{"formula": "orthorhombic perovskite CaKF₃", "xc": "DFT (r2SCAN)", "average Bader volume of K [Å3]": 19.6, "average Bader volume of Ca [Å3]": 11.5, "average Bader volume of F [Å3]": 17.2}
{"formula": "InRhEr₄", "sg": "F-43m", "xc": "DFT (r2SCAN)", "average Bader volume of Er [Å3]": 21.5, "average Bader volume of Rh [Å3]": 31.8, "average Bader volume of In [Å3]": 34.0}
{"formula": "SrSn5Br12", "sg": "C2/m", "xc": "r²SCAN+rVV10", "average Bader volume of Sr [Å3]": 19.4, "average Bader volume of Sn [Å3]": 23.8, "average Bader volume of Br [Å3]": 39.3}
{"formula": "YAg3Ga3", "sg": "P21/m", "xc": "DFT (r2SCAN)", "average Bader volume of Y [Å3]": 16.3, "average Bader volume of Ag [Å3]": 19.4, "average Bader volume of Ga [Å3]": 18.4}
{"formula": "Mg3Bi", "sg": "Pm-3m", "xc": "DFT (r2SCAN)", "average Bader volume of Mg [Å3]": 13.8, "average Bader volume of Bi [Å3]": 54.4}
{"formula": "Ca6Ni2Bi", "sg": "Immm", "xc": "DFT (r2SCAN)", "average Bader volume of Ca [Å3]": 18.2, "average Bader volume of Ni [Å3]": 35.5, "average Bader volume of Bi [Å3]": 60.9}
{"formula": "Ga₃Co₂Mg₃", "sg": "Pnma", "xc": "DFT (r2SCAN)", "average Bader volume of Mg [Å3]": 6.8, "average Bader volume of Co [Å3]": 20.4, "average Bader volume of Ga [Å3]": 23.9}
{"formula": "CrF₄", "sg": "I4₁md", "xc": "r²SCAN+U", "average Bader volume of Cr [Å3]": 6.5, "average Bader volume of F [Å3]": 13.3}
{"formula": "In₄Sc₅", "sg": "P6₃/mcm", "xc": "DFT (r2SCAN)", "average Bader volume of Sc [Å3]": 13.8, "average Bader volume of In [Å3]": 34.6}
{"formula": "Mn₄ZrB₂", "sg": "Cmmm", "xc": "DFT (r2SCAN)", "average Bader volume of Zr [Å3]": 12.5, "average Bader volume of Mn [Å3]": 11.7, "average Bader volume of B [Å3]": 11.1}
{"formula": "U₂YTl₃Te₆", "sg": "C2/m", "xc": "r²SCAN+rVV10", "average Bader volume of Tl [Å3]": 32.3, "average Bader volume of Y [Å3]": 16.8, "average Bader volume of U [Å3]": 24.5, "average Bader volume of Te [Å3]": 43.4}
{"formula": "AlHgCs₂Br₅", "sg": "I4mm", "xc": "r²SCAN+rVV10", "average Bader volume of Cs [Å3]": 36.7, "average Bader volume of Hg [Å3]": 38.7, "average Bader volume of Al [Å3]": 5.3, "average Bader volume of Br [Å3]": 37.1}